DFT results

formula; symmetry; functional; result
tetragonal SrCaSe6; P-4; r2SCAN+SOC; "cell volume V 202.1 Å³; number of formula units Z 1"
trigonal Cd2SSe; P3m1; MACE-MPA-0 (machine-learned potential); "volume of the conventional unit cell 113.0 Å³; number of atoms in the cell 4; volume per atom 28.24 Å³"
hexagonal AgYZn4; P6/mmm; optPBE-vdW; cell volume (Z = 1) 109.4 Å³
trigonal In6As5N; P31m; MACE-MPA-0 (machine-learned potential); unit cell volume (12 atoms) 320.5 Å³
Li2ZnWO5; P4/nmm; DFT-r2SCAN; "unit cell volume 206.1 Å³; number of atoms in the cell 18"
trigonal B4N2PAs; P3m1; DFT-r2SCAN; "cell volume 73.80 Å³; number of atoms in the cell 8"
V3WC4; Pm-3m; GFN1-xTB (tight binding); "volume of the conventional unit cell (Z = 1) 70.82 Å³; volume per atom 8.853 Å³"
trigonal TlZrSe2; P-3m1; r2SCAN+rVV10; "unit cell volume (4 atoms) 102.0 Å³; volume per atom 25.49 Å³"